Computed values

Within rev-vdW-DF2, Sr3ZnAl3Si2 (P-62m) (remark: doubtful) is found to have a DOS near E_F (about ±0.2 eV) of 0.415 states/eV per atom.
Within r2SCAN, TiNb2RuN2 (Imm2) (on the lattice of TiMo2RuN2) is found to have a DOS near E_F (about ±0.2 eV) of 0.434 states/eV per atom, a Drude plasma energy ħω_p averaged over directions of 3.075 eV and a mean ρ_0 × λ over crystal directions of 16.85 10⁻¹⁶ Ω m².